C10H10BrClN2OS (P-1) by r2SCAN+rVV10 -> stiffness matrix element C11 14.3 GPa, stiffness matrix element C12 11.5 GPa, stiffness matrix element C13 11.0 GPa, stiffness matrix element C22 22.2 GPa, stiffness matrix element C23 5.4 GPa, stiffness matrix element C33 33.3 GPa
PdPtZn4 (C2/m) by DFT (r2SCAN) -> stiffness matrix element C11 211 GPa, stiffness matrix element C12 142 GPa, stiffness matrix element C13 103 GPa, stiffness matrix element C22 178 GPa, stiffness matrix element C23 118 GPa, stiffness matrix element C33 228 GPa
Ba5Cd2Sb5F (Cmcm) by r2SCAN+rVV10 -> stiffness matrix element C11 78.2 GPa, stiffness matrix element C12 24.7 GPa, stiffness matrix element C13 26.9 GPa, stiffness matrix element C22 55.6 GPa, stiffness matrix element C23 24.2 GPa, stiffness matrix element C33 60.4 GPa
Ag2Au3S3 (C2) by r2SCAN+rVV10 -> stiffness matrix element C46 2.6 GPa
CaNb2F12 (C2) by r2SCAN+rVV10 and r2SCAN -> stiffness matrix element C46 -3.7 GPa
Zr3Zn3O (Fd-3m) by DFT (r2SCAN) -> stiffness matrix element C11 238 GPa, stiffness matrix element C12 82.2 GPa, stiffness matrix element C44 80.4 GPa
Sc3ZnIn (Cmcm) by DFT (r2SCAN) -> stiffness matrix element C44 66.5 GPa, stiffness matrix element C55 19.7 GPa, stiffness matrix element C66 65.9 GPa
Tm4Ir7Ge6 (Im-3m) by DFT (r2SCAN) -> stiffness matrix element C11 317 GPa, stiffness matrix element C12 113 GPa, stiffness matrix element C44 116 GPa
C6H3F3 (C2/c) by r2SCAN+rVV10 -> stiffness matrix element C46 -2.3 GPa
Fe(VO)2(PO4)2 (P21/c) by r2SCAN+U -> stiffness matrix element C11 265 GPa, stiffness matrix element C12 78.2 GPa, stiffness matrix element C13 72.7 GPa, stiffness matrix element C22 179 GPa, stiffness matrix element C23 69.2 GPa, stiffness matrix element C33 103 GPa
La2O2(O2) (Amm2) by DFT (r2SCAN) -> stiffness matrix element C11 186 GPa, stiffness matrix element C12 62.8 GPa, stiffness matrix element C13 76.7 GPa, stiffness matrix element C22 218 GPa, stiffness matrix element C23 65.9 GPa, stiffness matrix element C33 131 GPa
MoCo2Zn2 (Cmmm) by DFT (r2SCAN) (remark: elastically unstable) -> stiffness matrix element C44 -117 GPa, stiffness matrix element C55 66.5 GPa, stiffness matrix element C66 97.3 GPa
BaTa2O6 (P4/mmm) by DFT (r2SCAN) -> stiffness matrix element C11 443 GPa, stiffness matrix element C12 83.6 GPa, stiffness matrix element C13 122 GPa, stiffness matrix element C33 378 GPa, stiffness matrix element C44 59.5 GPa, stiffness matrix element C66 102 GPa
CoSbS3 (Pnma) by DFT (r2SCAN) -> stiffness matrix element C44 29.4 GPa, stiffness matrix element C55 35.9 GPa, stiffness matrix element C66 55.3 GPa
Sr2MnGaS5 (P1) by DFT (r2SCAN) -> stiffness matrix element C44 26.2 GPa, stiffness matrix element C55 34.2 GPa, stiffness matrix element C66 28.7 GPa, stiffness matrix element C14 0.0 GPa, stiffness matrix element C15 0.7 GPa, stiffness matrix element C16 0.0 GPa
Ba3In2TeO9 (Immm) by DFT (r2SCAN) -> stiffness matrix element C11 239 GPa, stiffness matrix element C12 84.8 GPa, stiffness matrix element C13 80.2 GPa, stiffness matrix element C22 229 GPa, stiffness matrix element C23 83.9 GPa, stiffness matrix element C33 239 GPa